{"compound": "Dy₅Mg₂₄", "space_group": "I-43m", "method": "r²SCAN, quasi-harmonic to first order, at constant pressure, with the electrons' part, if any", "heat capacity at constant pressure at 300 K by r2SCAN [J/(mol K)]": 710}
{"compound": "Nb₅Si₃B", "space_group": "P6₃/mcm", "method": "r²SCAN, quasi-harmonic to first order, at constant pressure, with the electrons' part, if any", "heat capacity at constant pressure at 300 K by r2SCAN [J/(mol K)]": 195.3}
{"compound": "Co7Ni2", "space_group": "Cmcm", "method": "r²SCAN, quasi-harmonic to first order, at constant pressure, with the electrons' part, if any", "heat capacity at constant pressure at 300 K by r2SCAN [J/(mol K)]": 216.0}
{"compound": "Al4B6O15", "space_group": "R3", "method": "r²SCAN, quasi-harmonic to first order, at constant pressure, with the electrons' part, if any", "heat capacity at constant pressure at 300 K by r2SCAN [J/(mol K)]": 340}
{"compound": "Ag₂SiSe₃", "space_group": "P2₁/c", "method": "r²SCAN, quasi-harmonic to first order, at constant pressure, with the electrons' part, if any", "heat capacity at constant pressure at 300 K by r2SCAN [J/(mol K)]": 142.2}
{"compound": "Zr₆NiSb₂", "space_group": "P-62m", "method": "r²SCAN, quasi-harmonic to first order, at constant pressure, with the electrons' part, if any", "heat capacity at constant pressure at 300 K by r2SCAN [J/(mol K)]": 221.4}
{"compound": "La₃B₂N₄", "space_group": "Immm", "method": "r²SCAN, quasi-harmonic to first order, at constant pressure, with the electrons' part, if any", "heat capacity at constant pressure at 300 K by r2SCAN [J/(mol K)]": 165.6}
{"compound": "sulvanite Cu3NbTe4", "space_group": "P-43m", "method": "r²SCAN+rVV10, quasi-harmonic to first order, at constant pressure, with the electrons' part, if any", "heat capacity at constant pressure at 300 K by r2SCAN [J/(mol K)]": 192.8}
{"compound": "rock-salt ScBi", "space_group": "Fm-3m", "method": "r²SCAN+rVV10, quasi-harmonic to first order, at constant pressure, with the electrons' part, if any", "heat capacity at constant pressure at 300 K by r2SCAN [J/(mol K)]": 49.0}
{"compound": "Zr₂AlSi", "space_group": "Amm2", "method": "r²SCAN, quasi-harmonic to first order, at constant pressure, with the electrons' part, if any", "heat capacity at constant pressure at 300 K by r2SCAN [J/(mol K)]": 90.8}
{"compound": "theta-Al2O3", "space_group": "C2/m", "method": "r²SCAN, quasi-harmonic to first order, at constant pressure, with the electrons' part, if any", "heat capacity at constant pressure at 300 K by r2SCAN [J/(mol K)]": 80.0, "experiment": "Al2O3 (phase not stated): heat capacity 80 J/(mol K) (ceramic)"}
{"compound": "SiSeS", "space_group": "P21/c", "method": "r²SCAN+rVV10, quasi-harmonic to first order, at constant pressure, with the electrons' part, if any", "heat capacity at constant pressure at 300 K by r2SCAN [J/(mol K)]": 63.9}